DFT results

[PBEsol] HfWC [P31m]: volume of the conventional unit cell = 123.5 Å³, number of formula units Z = 3, volume per atom = 13.72 Å³